Computed values

Pd4AuSb (space group C2/m, no. 12)
functional: r2SCAN meta-GGA
unscreened free-electron (Drude) plasma energy: 5.10 eV
minimum Drude plasma frequency over polarization directions: 4.59 eV
plasmonic quality factor −ε_1/ε_2 at 633 nm: 0.50
opaque-surface solar absorptance α_sol: 36 %
visible light transmission (VLT) through a 10 nm film: 27 %
hyperbolic bandwidth: 0.00 eV

Rh2NiAl4 (space group R-3m, no. 166), neutral vacant nickel site, 28-atom supercell
functional: r2SCAN meta-GGA
electronic density of states near the Fermi level (within about 0.4 eV): 0.302 states/eV per atom

AgAuZnSiTe4 (space group I-4, no. 82)
functional: PET-MAD-S 1.6 (machine-learned potential)
V/N: 29.6 Å³ per atom

ScAg3Al2 (space group P63/mmc, no. 194)
functional: r2SCAN meta-GGA
remark: metallic, and in good metals electrons carry most of the heat
B/G: 2.51
longitudinal wave velocity: 4.73 km/s
sound velocity v_T (shear mode): 2.41 km/s
mean sound velocity v_m: 2.70 km/s
Debye temp.: 310 K
minimal lattice thermal conductivity (k_min): 0.79 W/mK

LiY4Zn2Al (space group R-3m, no. 166)
functional: r2SCAN meta-GGA
heat of formation: -0.30 eV/atom

MnPdAsO6 (space group C2/c)
functional: r2SCAN+U
vibrational free energy at 50 K: 78 meV atom⁻¹
vibrational free energy at 100 K: 77 meV atom⁻¹
vibrational free energy at 200 K: 71 meV atom⁻¹
vibrational free energy at 298 K: 59 meV atom⁻¹
vibrational free energy at 600 K: -12 meV atom⁻¹
vibrational free energy at 1000 K: -160 meV atom⁻¹

Sr5Al5Si (space group P-6m2, no. 187)
functional: r2SCAN meta-GGA
remark: metallic, and in good metals electrons carry most of the heat
B/G: 1.70
longitudinal wave velocity: 4.66 km/s
sound velocity v_T (shear mode): 2.68 km/s
mean sound velocity v_m: 2.97 km/s
Debye temp.: 292 K
minimal lattice thermal conductivity (k_min): 0.61 W/mK

InxMn1−xN (x = 0.938) (space group P63mc, no. 186), configurationally random alloy
functional: r2SCAN meta-GGA
⟨d_NN(In–N)⟩: 2.16 Å
⟨d_NN(Mn–N)⟩: 1.99 Å

Ag3P11 (space group Cm, no. 8)
functional: r2SCAN meta-GGA
bulk modulus B: 59 GPa

alpha-SnO (space group P4/nmm, no. 129), hydrogen–sodium defect pair (H_i–Na_Sn)
functional: r2SCAN meta-GGA
remark: at or just beyond a band edge in HSE06
(0/2−) charge transition level above the VBM: 0.36 eV

Nb3Pb on AlGaN2(10-10)
functional: r2SCAN meta-GGA
interface energy: 1.10 J/m²

NaAs3O4I2 (space group Amm2, no. 38), under 4 GPa pressure
functional: r2SCAN meta-GGA
V/N: 16.5 Å³ per atom

NbVO4 (space group I41md)
functional: r2SCAN+U
V/N: 11.1 Å³ per atom

SrScAu2 (space group P4/mmm)
functional: r2SCAN meta-GGA
average Bader charge of Sr: 1.32 e
average Bader charge of Sc: 1.65 e
average Bader charge of Au: -1.49 e

Cs2CrClBr5 (space group I4mm, no. 107), ferromagnetic
functional: WC
electronic density of states near the Fermi level (within about 0.4 eV): 0.926 states/eV per atom
spin polarisation near the Fermi level: 47.82 %
largest local spin magnetic moment μ_spin: 2.186 Bohr magnetons

wurtzite GaP (space group P63mc), holes
functional: r2SCAN + SOC
thermopower at 300 K for a doping level of 1e+18 cm⁻³: 470 μV K⁻¹
thermopower at 300 K for a doping level of 1e+19 cm⁻³: 281 μV K⁻¹
thermopower at 300 K for a doping level of 1e+20 cm⁻³: 121 μV K⁻¹
thermopower at 300 K for a doping level of 1e+21 cm⁻³: 38 μV K⁻¹

CoOF (space group P21, no. 4)
functional: r2SCAN+U
maximum magnetic moment on an individual atom: 2.86 Bohr magnetons
μ_0M: 0.00 T

Sr2HfZrO6 (space group Fm-3m), holes
functional: r2SCAN + SOC
thermopower at 600 K for a doping level of 1e+18 cm⁻³: 813 μV K⁻¹
thermopower at 600 K for a doping level of 1e+19 cm⁻³: 615 μV K⁻¹
thermopower at 600 K for a doping level of 1e+20 cm⁻³: 417 μV K⁻¹
thermopower at 600 K for a doping level of 1e+21 cm⁻³: 223 μV K⁻¹

AlCrTe4 (space group P2/m)
functional: r2SCAN+rVV10
interlayer d-spacing of the bulk: 6.21 Å
nearest atom-pair distance across the interlayer gap: 3.70 Å

HfTaNbMo3 (space group Cmm2, no. 35)
functional: HSE06 hybrid DFT
electronic density of states near the Fermi level (within about 0.2 eV): 0.745 states/eV per atom

CoFeCl4 (space group P-42c, no. 112)
functional: HSE06 hybrid DFT
calculated bandgap energy: 3.39 eV

Cs2PdSe2 (space group Immm)
functional: r2SCAN meta-GGA
V/N: 32.8 Å³ per atom

Cd2SnAs4 (space group Pnma), (100) surface, ending in As over Cd2SnAs
functional: r2SCAN+rVV10
mean of the two principal surface stresses (tension positive): 0.5 N/m

a-Fe0.76B0.24
functional: r2SCAN meta-GGA
remark: a learned potential made the glass
dens.: 7.27 g/cm³

CoAgCu4 (space group P4mm), (110) surface, 3.7 Å film
functional: r2SCAN meta-GGA
magnetic moment: 0.34 Bohr magnetons per atom

Sc3Mg2Co (space group Cmmm, no. 65)
functional: r2SCAN meta-GGA
PDOS(E_F) of scandium 3d orbitals per eV per atom of Sc: 1.30
PDOS(E_F) of cobalt 3d orbitals per eV per atom of Co: 0.35

Ta3Ru5B2 (space group P4/mbm, no. 127)
functional: r2SCAN meta-GGA
calculated SOC-corrected band gap: 0.00 eV

Al2NP (space group R3m, no. 160), under 2 GPa pressure
functional: LC-ωPBE
remark: doubtful
calculated bandgap energy: 5.30 eV

Sr3Ca2Si2N6 (space group C2/c)
functional: r2SCAN meta-GGA
V/N: 15.6 Å³ per atom

La2AlInO6 (space group R-3), on the lattice of La2ScAlO6
functional: TASK
optical absorption threshold at 10 per micron: 6.061 eV
reflectance (589 nm): 10.72 %
refractive index at 589 nm: 1.974
k (589 nm): 0.000
refractive index at 193 nm: 2.619
k (193 nm): 0.508

Sc3MgIn2 (space group C2/m, no. 12), (010)-oriented surface, outermost layer Sc3MgIn2, subsurface Sc3MgIn2
functional: r2SCAN meta-GGA
change in distance of the outermost Mg atoms from the slab midplane on relaxation: 0.24 Å

Mn5(HAsO4)2(AsO4)2·4H2O (space group C2/c)
functional: r2SCAN+U
3d orbital population per Mn atom (occupied states): 5.2
occupied Mn 3d band centre relative to the VBM: -2.18 eV
1s orbital population per H atom (occupied states): 0.4
occupied H 1s band centre relative to the VBM: -8.39 eV
4s orbital population per As atom (occupied states): 0.5
occupied As 4s band centre relative to the VBM: -9.87 eV